Computed values

formula	space group	functional	result
UMnSi3	#107	DFT (r2SCAN)	unit cell volume (10 atoms) 160.7 Å³
BaNiS3	#194	PET-OMat-S (machine-learned potential)	cell volume (Z = 2) 219.5 Å³
LiC2Se2	#12	r2SCAN0	volume of the conventional unit cell 421.5 Å³; number of atoms in the cell 20
YGa2Al3N6	#8	PET-OMat-S (machine-learned potential)	unit cell volume (Z = 2) 292.1 Å³
Pd6NiGa	P4/mmm	optPBE-vdW	unit cell volume 118.6 Å³; number of atoms in the cell 8
KCuC2	P4/mmm	MACE-MPA-0 (machine-learned potential)	conventional cell volume 89.42 Å³; number of atoms in the cell 4
SrPdH4	#71	vdW-DF2	volume of the unit cell 158.9 Å³; number of atoms in the cell 12
Na3Ca3Sb2Bi	P-62m	DFT (r2SCAN)	volume of the unit cell (Z = 1) 264.9 Å³; volume per atom 29.43 Å³
zinc metavanadate	#38	DFT (r2SCAN)	cell volume 266.9 Å³; number of atoms in the cell 18
Ga3SbO6F2	#65	optB86b-vdW	unit-cell volume 258.2 Å³; number of atoms in the cell 24; volume per atom 10.76 Å³
PaPtCu	#194	DFT (r2SCAN)	volume of the unit cell 109.3 Å³; number of atoms in the cell 6
gadolinium oxytelluride	#139	DFT (r2SCAN)	unit-cell volume (Z = 2) 198.1 Å³
stibiocolumbite (NbSbO4)	-	RPBE	cell volume V 358.3 Å³; number of formula units Z 4; volume per atom 14.93 Å³
Ti2Cr2C3	#12	HISS	cell volume 140.3 Å³; number of atoms in the cell 14
Cd2Pb2STe3	P3m1	DFT (PBEsol)	unit cell volume (8 atoms) 294.1 Å³
Si5C3Ge2	I-4m2	DFT (PBEsol)	volume of the unit cell 275.6 Å³; number of formula units Z 2; volume per atom 13.78 Å³